Compound & Symmetry & Method & ΔH$_f$ [eV per atom] \\
\hline
C12H12O6P2Pb & C2/c & r2SCAN+rVV10 & -0.6 \\